Calculated properties

Mg2Ni6BH (Fm-3m) was studied in DFT-PBEsol, where its cell volume equals 410.4 Å³, its number of formula units Z equals 4 and its volume per atom equals 10.26 Å³. Within r²SCAN+rVV10, rock-salt PrN is found to have a cell volume (8 atoms) of 140.6 Å³ and a volume per atom of 17.58 Å³. Within PET-OMat-S (machine-learned potential), ordered CdSe₀.₅Te₀.₅ (R3̄m) is found to have a cell volume (hexagonal axes, 24 atoms) of 629.1 Å³. Within DFT-r2SCAN, Li₅NBr₂ (Immm) is found to have a cell volume of 274.6 Å³ and a number of atoms in the cell of 16. CaTh₃₁ (Pm3̄m) was studied in DFT-r2SCAN, where its cell volume (Z = 1) equals 1034 Å³ and its volume per atom equals 32.30 Å³. Within DFT-r2SCAN, Na₉Li₁₆Lu₆Ir₅ (P4/mmm) is found to have a cell volume (36 atoms) of 860.8 Å³. Within PET-OMATPES (a learned potential that was trained on r²SCAN), at its own relaxed structure and not DFT's, TaCl₄ (C2/m) is found to have a cell volume of 520.6 Å³ and a number of atoms in the cell of 20. LuAu₄In (Cmmm) was studied in HSE03, where its cell volume (Z = 2) equals 232.3 Å³.